With PET-OMat-S (machine-learned potential), we obtain for trigonal Al3NPAs (P3m1, trigonal) a unit-cell volume (6 atoms) of 107.5 Å³.

With r²SCAN, we obtain for cubic PtTi3 (Pm-3n, cubic) a unit-cell volume (8 atoms) of 126.9 Å³ and a volume per atom of 15.87 Å³.

With r2SCAN+rVV10, we obtain for tetragonal VRhO4 (I41md, tetragonal) a unit-cell volume of 241.1 Å³, a number of atoms in the cell of 24 and a volume per atom of 10.05 Å³.

Calculations on trigonal ZnMgSe2 (P3m1, trigonal) with vdW-DF2 yield a unit-cell volume (4 atoms) of 109.5 Å³.